r²SCAN gives KPd2F5 (space group Pnma, No. 62) a C11 of 41.1 GPa, a C12 of 21.0 GPa, a C13 of 25.4 GPa, a C22 of 71.7 GPa, a C23 of 26.6 GPa and a C33 of 72.8 GPa.
r²SCAN gives YZrRh2 (space group P4/mmm, No. 123) a C11 of 184 GPa, a C12 of 116 GPa, a C13 of 110 GPa, a C33 of 191 GPa, a C44 of 38.7 GPa and a C66 of 38.0 GPa.
r²SCAN predicts that Y2Pd (space group Pnma, No. 62) has a C44 of 21.9 GPa, a C55 of 13.0 GPa and a C66 of 26.5 GPa.
r²SCAN predicts that LuAuIn (space group P-62m) has a C11 of 169 GPa, a C12 of 63.7 GPa, a C13 of 85.1 GPa, a C33 of 105 GPa and a C44 of 69.0 GPa.